| crystal | space group | method | remark | magnetic moment [μB per formula unit] |
|---|---|---|---|---|
| VO2 | Pmc21 | LDA | not the ground state | 0.00 |